Within r²SCAN+U, MgMn5Ti(PO4)6 (P1) is found to have a nearest neighbours (P–O) of 1.49 Å, a nearest neighbours (Ti–O) of 1.83 Å, a nearest neighbours (Mn–O) of 1.86 Å and a nearest neighbours (Mg–O) of 2.06 Å.
Within rev-vdW-DF2, RuPtZnAl(110) surface (F-43m) (8.5 Å film) (remark: doubtful) is found to have a density of states within about 0.2 eV of the Fermi level of 0.657 states/eV per atom.
Within r²SCAN+rVV10, C26H26N2S4 (P1) is found to have a mean Bader basin volume (C) of 10.0 Å³, a mean Bader basin volume (H) of 6.8 Å³, a mean Bader basin volume (N) of 11.2 Å³ and a mean Bader basin volume (S) of 25.3 Å³.
Within GGA-PBEsol, CaNb2O4 (Pbcm) is found to have a bulk modulus of 159 GPa.
Within r²SCAN with spin–orbit coupling, VFeRhIr (I-4m2) is found to have an orbital moments (spins along c, V) of 0.007 μB, an orbital moments (spins along a, V) of -0.004 μB and an orbital moments (spins along a, Fe) of 0.054 μB.
Within r²SCAN, ZnInF6 (R-3) (at 300 K) is found to have a lattice thermal conductivity within one 100 nm grain (a) of 2.9 W/(m K), a lattice thermal conductivity within one 100 nm grain (b) of 2.9 W/(m K) and a lattice thermal conductivity within one 100 nm grain (c) of 4.2 W/(m K).
Na2Zn(SeO4)2·2H2O (P-1) was studied in r²SCAN, where its bulk over shear modulus equals 1.99, its longitudinal sound speed equals 4.81 km/s, its transverse sound speed equals 2.63 km/s, its mean sound speed equals 2.94 km/s, its Debye temperature equals 396 K and its minimum lattice thermal conductivity equals 1.2 W/(m K).
Within r²SCAN, IrTaO4 (I41md) (at 600 K) is found to have a cubic forces at classical thermal displacements percent of harmonic of 19, a four phonon percent of heat carrying phonons scattering of 9 and a tunnelling percent of conductivity of 10.
Within r²SCAN+D3(BJ)+SOC, W4AlSe8(001) surface (F-43m) (10.1 Å film) is found to have a work function of 4.61 eV.
Ba2SrSb2 (P-3m1) was studied in r²SCAN+rVV10, where its rms displacement at 298 K (Ba, c) equals 0.138 Å, its rms displacement at 298 K (Ba, perpendicular to c) equals 0.127 Å, its rms displacement at 298 K (Sr, c) equals 0.149 Å, its rms displacement at 298 K (Sr, perpendicular to c) equals 0.152 Å, its rms displacement at 298 K (Sb, c) equals 0.120 Å and its rms displacement at 298 K (Sb, perpendicular to c) equals 0.123 Å.
Within r²SCAN, Sr2AgZn3Ge4 (P-4m2) is found to have a bulk modulus of 65 GPa.
Within r²SCAN, SrB4O7 (Pmn21) (at 600 K) is found to have a cubic forces at classical thermal displacements percent of harmonic of 14, a four phonon percent of heat carrying phonons scattering of 8 and a tunnelling percent of conductivity of 14.
Within r²SCAN+rVV10, PdSeIBr (P-1) is found to have a nearest neighbours (Se–Br) of 2.41 Å, a nearest neighbours (Pd–Se) of 2.43 Å and a nearest neighbours (Pd–I) of 2.68 Å.
Within r²SCAN+D3(BJ), a freestanding sheet of Ag2CdP2S6 (C2/c) (1 layer) is found to have an energy of formation of -0.39 eV/atom.
Ag3BiF7 (Cm) was studied in r²SCAN, where its electron mass (along b) equals 9.1 m_e and its electron mass (along a) equals 17 m_e.
Within r²SCAN, La3Au2Sn4 (C2/m) is found to have an electrons per atom (filled shells, Sn 5s) of 1.4, a band centre from the Fermi level (filled shells, Sn 5s) of -7.71 eV, an electrons per atom (filled shells, Sn 5p) of 2.9 and a band centre from the Fermi level (filled shells, Sn 5p) of -2.63 eV.